Task: estimate the DFT (r2SCAN) result for Cd2Te3O8 (space group P1).
Answer: total magnetic moment 0.00 μB per formula unit

Task: estimate the r2SCAN+rVV10 result for Fr2IrCl6 (space group Fm-3m).
Answer: total magnetic moment 0.00 μB per formula unit

Q: What does DFT (r2SCAN) give for ThFe2Be2 (space group Fmmm)?
A: The total magnetic moment is 3.96 μB per formula unit.

Q: What does mBEEF give for ZrWCoSi2 (space group F222) (remark: another spin order may be lower)?
A: The total magnetic moment is 2.12 μB per formula unit.